Within our DFT code (r2SCAN), WSe₂–WS₂ alloy (30% WS₂) doped with Ta to 10^19.7 cm⁻³ and grown at 950 °C at anion share 0.7 (remark: in holes, at the solubility limit) is found to have a log10 of the doping limit per cubic centimeter of 20.87.
Within DFT (r2SCAN), YThZr (space group I4mm) is found to have a density of 7.84 g cm⁻³, a cohesive energy Ec of 5.13 eV per atom and a DOS(EF) of 0.995 per eV per atom.
ScTaC₂ (space group P4/mmm) was studied in phonons alone in PBEsol, at 300 K, where its electron λ_mfp(300 K) equals 12.3 nm.
Within DFT (r2SCAN), Li₆Nd₈Ti₁₆O₄₇ (space group Pm) is found to have a heat of formation of -3.3 eV per atom.
MgBe₄S₅ (space group P2₁) was studied in DFT (r2SCAN), where its volume equals 16 Å³ per atom.
Within r2SCAN+rVV10, cubic dirubidium sulfide (P = 2 GPa) (remark: doubtful) is found to have a harmonic mean of the directional hole effective masses of 2.412 mₑ.
8-nm-thick Al₂Ga₁₉In₁₅N₃₆ containing Ca–P pairs was studied in VASP (HSE06 on PBE+U geometries), where its defect level above the VBM equals 0.8508 eV, its classical barrier for electron capture equals 0.269 eV, its log10 of the SRH recombination lifetime equals -6.30 s and its log10(IQE) at J = 10 A cm⁻² equals 1.87 %.
Within hybrid DFT (HSE06), Na₃VCl₆ (space group P6₃/mcm) is found to have a computed energy gap of 3.1 eV.
Within DFT (r2SCAN), Li2BaCd2Ge2 (space group R-3m) is found to have a density of 5.41 g cm⁻³, an energy relative to competing phases of -25 meV per atom, a cohesive energy Ec of 2.63 eV per atom and a DOS(EF) of 0.25 per eV per atom.
Bi4Ti3O12 (space group I4/mmm) was studied in hybrid DFT (HSE06), where its computed smallest valence-to-conduction band separation at the same k-point equals 3.66 eV.
Li4FeSb2 (space group P4/nmm) was studied in DFT (r2SCAN), where its magnetic moment per atom equals 0.0 Bohr magnetons per atom.
Cs₂Fe₂U₃O₁₃ (space group R3̄m) was studied in r2SCAN+U, where its magnetic moment per atom equals 0.0 Bohr magnetons per atom.
TlFeBr₂F (space group I4/mmm) was studied in DFT (r2SCAN), where its density equals 4.12 g cm⁻³, its energy relative to competing phases equals 86 meV per atom and its cohesive energy Ec equals 3.30 eV per atom.
α-GeTe (space group R3m) (-1.6% biaxial strain in the (0001) plane) was studied in SCAN (remark: doubtful: the gap is so narrow that the bands may be inverted), where its CBM effective mass equals 0.07 mₑ.
Ag₄O (space group P4̄3m) was studied in DFT (r2SCAN), where its density equals 8.70 g cm⁻³, its energy relative to competing phases equals 52 meV per atom, its cohesive energy Ec equals 2.91 eV per atom and its DOS(EF) equals 0.05 per eV per atom.
Sr₄HfN₄ (space group Cmcm) (NM calculation) was studied in DFT (PBE), where its heat of formation equals -0.8 eV per atom.